| formula | symmetry | system | method | remark | Seebeck coefficient at 300 K (doping 1e+18 per cm³) [μV/K] | Seebeck coefficient at 300 K (doping 1e+19 per cm³) [μV/K] | Seebeck coefficient at 300 K (doping 1e+20 per cm³) [μV/K] |
|---|---|---|---|---|---|---|---|
| SnAs₄Se₇ | P3̄m1, trigonal | holes | r2SCAN+SOC | The undoped crystal's own electrons and holes change the coefficient by 10 μV/K or more up to 10¹⁸ per cm³ at 300 K, up to 10¹⁹ at 600 K and up to 10²⁰ at 900 K, and the second set's often at heavier doping and lower temperature too. Those values, of which some even have their sign reversed, hang on the gap, and on giving electrons and holes the same relaxation time. r2SCAN usually makes a gap too narrow. HSE06 gives these bands a gap of 0.42 eV | 552 | 366 | 171 |